DFT results

Compound & Space group & Theory & Result \\
\hline
Hg2SSe & Cm & r²SCAN & conventional cell volume 446.5 Å³; number of atoms in the cell 16 \\
CdBeS2 (cadmium beryllium sulfide) & Pna2_1 & r2SCAN+rVV10 & unit-cell volume 302.4 Å³; number of formula units Z 4; volume per atom 18.90 Å³ \\
Mn-Fe-Co compound Mn3FeCo4 & P4/mmm & r²SCAN & unit cell volume 91.84 Å³; number of atoms in the cell 8; volume per atom 11.48 Å³ \\
Ir2AgPt3Ni2Al8 & Amm2 & MACE-MPA-0 (machine-learned potential) & unit cell volume (32 atoms) 448.6 Å³ \\
Ru2GaAlGe & Cmcm & r2SCAN-L & volume of the conventional unit cell (Z = 4) 279.4 Å³ \\
Pb4S2SeTe & P2/m & PET-MAD-S 1.6 (machine-learned potential) & volume of the unit cell 236.0 Å³; number of atoms in the cell 8 \\
Ca7B2 (calcium boride) & P4/mmm & r²SCAN & cell volume (Z = 3) 928.0 Å³; volume per atom 34.37 Å³ \\
BaCdAsF & P4/nmm & r²SCAN & cell volume (Z = 2) 187.6 Å³ \\
Ca-Ag-Sn compound CaAg2Sn2 & Fmmm & r²SCAN & volume of the conventional unit cell (20 atoms) 489.8 Å³ \\
Cs2PdClBr3 & Amm2 & GGA-PBEsol & cell volume V (Z = 2) 551.8 Å³ \\
CaInAlCl6 (calcium indium aluminum chloride) & P312 & GGA-PBEsol & cell volume V (9 atoms) 255.3 Å³ \\
Hf2Co6B (hafnium cobalt boride) & Fm-3m & MACE-MPA-0 (machine-learned potential) & unit cell volume 432.1 Å³; number of atoms in the cell 36; volume per atom 12.00 Å³ \\
Y2Pt2AsSb & R3m & GGA-PBE & conventional cell volume (hexagonal axes) 416.9 Å³; number of formula units Z 3 \\
MgNiCr4S8 (magnesium nickel chromium sulfide) & I-4m2 & r²SCAN & unit cell volume 501.5 Å³; number of atoms in the cell 28; volume per atom 17.91 Å³ \\
Sc3In2N5 (scandium indium nitride) & Pnma & r²SCAN & conventional cell volume 510.4 Å³; number of formula units Z 4 \\
Ag2CdSiTe2Se2 & Fmm2 & r2SCAN+rVV10 & cell volume 899.5 Å³; number of atoms in the cell 32; volume per atom 28.11 Å³ \\